Computed values

SrMg3Ir (P4/nmm, #129) by DFT-r2SCAN → energy above hull 39 meV/atom, cohesive energy 3.06 eV/atom, states at Fermi level 0.47 per eV per atom, unenhanced Sommerfeld coefficient 5.55 mJ/(mol K²), density 4.54 g/cm³, formation energy with spin-orbit coupling -0.239 eV/atom